- Ca3Al2 (space group C2/c): r2SCAN meta-GGA unit cell volume 582.4 Å³, number of atoms in the cell 20
- Fe3Se (space group Cmcm): HSE06 hybrid DFT volume of the conventional unit cell (16 atoms) 243.2 Å³